Calculated properties

Formula & Space group & Functional & Result \\
\hline
Ni4H5 & R-3m & DFT-r2SCAN & density 7.39 g/cm³; energy above competing phases 32 meV/atom; cohesive energy 3.35 eV/atom; states at Fermi level 0.31 per eV per atom \\
orthorhombic Mn$_{2}$TiB$_{4}$ & Immm, #71 & DFT-r2SCAN & net magnetic moment 0.66 μB/atom \\